Simulation summary

Calculations on GaKRb2F6 [Fm-3m] with DFT-LDA yield a theoretical density of 4.14 g/cm^3.
With r2SCAN+rVV10, we obtain for PbGe2Br3Cl3 [P1] a lowest zone-centre optical mode frequency of 36 1/cm, a frequency of the highest optical mode at the Γ point (LO–TO splitting included) of 294 1/cm, a total width Δω of the hyperbolic spectral ranges of 219 1/cm and a lowest IR-active phonon frequency of 36 1/cm.
Calculations on BaSrSnS4 [P21/m] with r2SCAN+rVV10 yield a computed band gap Eg of 2.65 eV.
Calculations on inverse spinel FeMn2O4 [Imma] with r2SCAN+U yield a magnetic moment per atom of 0.00 μB per atom. When FeMn2O4 (spinel) is measured, the saturation moment per atom is 0.221 μB.